First-principles data

With r2SCAN+rVV10, we obtain for La<sub>6</sub>IrSe<sub>5</sub> (C2/m, no. 12) an elastic constant C<sub>11</sub> of 110 GPa, an elastic constant C<sub>12</sub> of 42.1 GPa, an elastic constant C<sub>13</sub> of 49.3 GPa, an elastic constant C<sub>22</sub> of 106 GPa, an elastic constant C<sub>23</sub> of 48.3 GPa and an elastic constant C<sub>33</sub> of 98.2 GPa.
With r2SCAN+rVV10, we obtain for Fe(H<sub>2</sub>PO<sub>2</sub>)<sub>3</sub> (R-3, no. 148) an elastic constant C<sub>15</sub> of 2.7 GPa.
Calculations on Zr<sub>3</sub>SnB (Cmcm, no. 63) with r2SCAN yield an elastic constant C<sub>44</sub> of 82.6 GPa, an elastic constant C<sub>55</sub> of 86.3 GPa and an elastic constant C<sub>66</sub> of 98.7 GPa.
With r2SCAN, we obtain for La<sub>3</sub>Ir<sub>2</sub> (R-3, no. 148) an elastic constant C<sub>15</sub> of 4.3 GPa.